NaSbTeS (R3m), 121Sb Mössbauer spectrum
functional: r2SCAN+rVV10
Sb isomer shift δ (vs. InSb): -7.84 mm/s
signed quadrupole coupling constant (QCC) of Sb: -0.09 mm/s
zz component of the Sb electric-field-gradient tensor in its principal axis system: 0.195 ×10²¹ V/m²
quadrupole asymmetry parameter for antimony: 0.00

BiMnSbO₆ (P3̄1c), Mössbauer signal from 121Sb nuclei
functional: r2SCAN meta-GGA
Sb isomer shift δ (vs. InSb): 7.69 mm/s
signed quadrupole coupling constant (QCC) of Sb: -2.01 mm/s
zz component of the Sb electric-field-gradient tensor in its principal axis system: 4.59 ×10²¹ V/m²
quadrupole asymmetry parameter for antimony: 0.02